* Y10Ge3Sb3 (No. 189): DFT (r2SCAN) total spin moment 0.00 μB per formula unit
* RhGaFeCuO5 (No. 156): r2SCAN+U+rVV10 (remark: the magnetic order is undecided) total magnetic moment 1.67 μB per formula unit
* aluminum chromium selenide (AlCr5Se8) (No. 216): DFT (r2SCAN) total spin moment 17.00 μB/formula unit
* ScF3 (scandium fluoride) (No. 221): DFT (r2SCAN) magnetic moment per formula unit 0.00 μB
* tantalum niobium molybdenum telluride (Ta2NbMoTe8) (No. 44): r2SCAN+rVV10 total magnetic moment 0.00 μB/formula unit
* rubidium uranium bromide (Rb4UBr7) (No. 12): r2SCAN+U total spin moment 3.0 μB per formula unit
* nickel beryllium silicide (Ni9Be3Si4) (No. 123): DFT (r2SCAN) net magnetic moment 0.00 μB/formula unit
* lanthanum cobalt fluoride (LaCo2F8) (No. 121): DFT (r2SCAN) (remark: another spin order may be lower) total magnetic moment 7.00 μB per formula unit
* Zn4Li6Si3O13 (No. 173): hybrid DFT (HSE06) total spin moment 0.00 μB/formula unit
* Ni3O5B (No. 10): r2SCAN+U net moment 5.00 μB/formula unit
* Ba2Au (P-3m1): DFT (PBE) total spin moment 0.00 μB per formula unit
* Mn6Ga2C (P4/mmm): DFT (r2SCAN) total magnetic moment per formula unit 4.99 μB